DFT results

monoclinic CaMnSi2O6 in C2/c, No. 15, temperature: 600 K | r2SCAN+U | lattice thermal conductivity (a): 2.5 W/(m K) | lattice thermal conductivity (b): 2.2 W/(m K) | lattice thermal conductivity (c): 4.5 W/(m K)
monoclinic La4SiSbTe2 in P2/m, No. 10 | r2SCAN+rVV10 | states at Fermi level with spin-orbit coupling: 0.30 per eV per atom
cubic Sc3PtC in Pm-3m, No. 221 | DFT-r2SCAN | reflectance (450 nm): 42 % | reflectance (550 nm): 43 % | reflectance (633 nm): 45 % | reflectance (650 nm): 46 %
tetragonal Ca2PtN2 in I4/mmm, No. 139, neutral missing Ca atom (v(Ca)) | DFT-r2SCAN | change of the net moment by a vacancy: 0.35 μB
monoclinic K2LaBiTe4 in P2/m, No. 10 | r2SCAN+rVV10 | electron density of states mass: 0.52 m_e | effective density of conduction states at 300 K: 9.4e+18 per cm³ | distance to the next conduction band: 0.60 eV | hole mass: 0.92 m_e | hole density of states mass: 1.2 m_e | effective density of valence states at 300 K: 3.5e+19 per cm³
tetragonal LiBaNpF8 in I-4, No. 82 | DFT-r2SCAN | sizes of spin moments (with spin-orbit coupling, Np): 1.63 μB | net spin moment (with spin-orbit coupling): 1.82 μB per formula unit
rhombohedral Pr2Zn4AsSe3S2 in R3m, No. 160 | DFT-PBEsol | density: 5.51 g/cm³ | energy above competing phases: 50 meV/atom | states at Fermi level: 0.12 per eV per atom
orthorhombic IrNiCu2Al4 in Pmmm, No. 47 | HISS | density of states within about 0.2 eV of the Fermi level: 0.240 states/eV per atom
PbSe (100) grown on hexagonal MoTe2 (0001), fit 2 | r2SCAN+rVV10 | work of separation: 0.387 J/m² | shortest distance across: 3.77 Å | interface dipole: -0.0431 eV
trigonal FeGaIrO6 in P-31c, No. 163 | r2SCAN+U | vibrational free energy (50 K): 71 meV/atom | vibrational free energy (100 K): 70 meV/atom | vibrational free energy (200 K): 62 meV/atom | vibrational free energy (298 K): 48 meV/atom | vibrational free energy (600 K): -31 meV/atom | vibrational free energy (1000 K): -191 meV/atom
orthorhombic Dy3GaS6 in Cmc2_1, No. 36, (0 1 0) facet, outermost layer 2 S, subsurface S, from the bulk band edges | DFT-HSE06 (remark: 4f levels left out) | surface ionization energy: 7.6 eV
orthorhombic Cs3KRb2O6 in Imm2, No. 44, (001) biaxial strain, ε∥ = +2.4%, ε⊥ = 0 | N12 | hole mass (harmonic mean over directions): 2.799 m_e
triclinic La5Sc3O12 in P-1, No. 2, (1 -2 1) facet | DFT-r2SCAN | surface energy: 0.9 J/m²
tetragonal MnCu4S5 in I-4, No. 82, biaxial ε∥ = +1%, (001) plane | MACE-MPA-0 (machine-learned potential) | energy relative to the unstrained cell: 0.589 meV/atom | mean in-plane stress, positive in tension: 0.529 GPa
LiMnO(PO4) in P-1 | r2SCAN+U | isochoric specific heat at 298 K: 0.758 J/(g K)
triclinic La4As2O4S5 in P1, No. 1 | DFT-r2SCAN (remark: signs depend on the cell's orientation) | Pockels coefficient (r33): -1.33 pm/V | Pockels coefficient (r21): 1.09 pm/V | Pockels coefficient (r43): 1.05 pm/V | Pockels coefficient (r32): 0.71 pm/V | Pockels coefficient (r12): -0.58 pm/V | Pockels coefficient (r61): 0.40 pm/V